ordered Zr0.5Ti0.5Fe [No. 123]; GGA-PBEsol; unit cell volume 55.32 Å³; number of atoms in the cell 4; volume per atom 13.83 Å³
Mn3Fe3Ga2 [No. 47]; r²SCAN; unit cell volume (Z = 1) 104.5 Å³
RbAg3Se2 [No. 12]; GGA-PBEsol; unit cell volume 573.4 Å³; number of formula units Z 4
Gd2S3-type Sc2O3; MACE-MPA-0 (machine-learned potential); unit cell volume 213.4 Å³; number of atoms in the cell 20; volume per atom 10.67 Å³
PbI2 [No. 64]; rev-vdW-DF2; unit cell volume 517.9 Å³; number of atoms in the cell 12
Al2GaN3 [P-3m1]; GGA-PBEsol; unit cell volume 51.95 Å³; number of atoms in the cell 6; volume per atom 8.659 Å³
CuPt-type In0.5Ga0.5As; r²SCAN; unit cell volume (hexagonal axes) 307.6 Å³; number of atoms in the cell 12
2H delafossite CuGaO2; PET-OMat-S (machine-learned potential); unit cell volume (Z = 2) 91.07 Å³